| formula | symmetry | case | method | remark | result |
|---|---|---|---|---|---|
| Cl1 Cs2 F6 Re1 | C2/m | - | r²SCAN | - | onset of opposite-spin states below the top of the valence band 0.33 eV; opposite-spin conduction band edge above the CBM 0.83 eV |
| 21R-SiC | R3m | -2% axial strain in the [1-100] direction | GGA-PBEsol | - | average lateral strain 0.321 % |
| Pt1 Ru5 Ta6 | Immm | - | r²SCAN | - | Ta 5d orbital occupancy per atom 3.8; centroid of the occupied Ta 5d PDOS (E_F = 0) -3.11 eV; Ru 4d orbital occupancy per atom 7.3; centroid of the occupied Ru 4d PDOS (E_F = 0) -3.12 eV; Pt 5d orbital occupancy per atom 8.8; centroid of the occupied Pt 5d PDOS (E_F = 0) -4.46 eV |
| Br4 Eu1 K2 | Pbam | - | r2SCAN+rVV10 | - | energy above the ground-state hull 16 meV atom⁻¹; cohesive energy 3.58 eV per atom; theoretical density 3.72 g/cm³ |
| CrPd6Zn | P4/mmm | spins up-up-down | GGA-PBEsol | - | total magnetic moment per atom 0.1 μ_B/atom |
| Mn1 Nb1 O3 | P-1 | at T = 300 K | r2SCAN+U | - | ω at 50% κ_ph accumulation (100 nm grains) 89 1/cm; ω at 90% κ_ph accumulation (100 nm grains) 249 1/cm |
| Ga4 In1 P1 Sb4 | I-4 | - | GGA-PBEsol | - | bulk modulus B 54 GPa |
| N1 Te3 Y3 | P21/c | - | HSE06 with spin–orbit coupling | - | undoped electrical conductivity over relaxation time along the best-conducting direction at 900 K 0.00038 ×10¹⁸ per Ω m s; electrical conductivity divided by relaxation time (undoped, second-best conducting axis, 900 K) 0.00023 ×10¹⁸ per Ω m s; intrinsic conductivity per relaxation time σ/τ at 900 K along the least conductive axis 0.00017 ×10¹⁸ per Ω m s |
| zinc blende-type SiC(110)–Bi(0001) interface | - | - | r2SCAN+rVV10 | this method failed its lab check | ideal work of separation (W_sep) 1.11 J m⁻²; adhesion energy W_ad (capped at twice the metal's surface energy) 0.62 J m⁻²; Young contact angle θ_Y 0 ° |
| Te2 V1 | C2/m | - | r2SCAN+rVV10 | - | largest phonon frequency in the Brillouin zone 268 1/cm; first moment of the normalized phonon density of states 131 1/cm; Debye temperature from the mean lattice vibrational frequency 251 K; widest gap in the phonon density of states 22 1/cm; zero-point energy 24.4 meV atom⁻¹; specific heat at constant volume at 298 K 0.235 J g⁻¹ K⁻¹ |
| rhombohedral Bi2Se3 | R-3m | - | r2SCAN+rVV10 with HSE06 band edges | - | p-type doping limit above the VBM -0.11 eV; n-type pinning energy below the conduction band minimum -0.31 eV |
| In2 Ti3 Zn1 | P4/mmm | - | r²SCAN | - | ⟨ε_2^inter⟩ (800–2500 nm) 28 |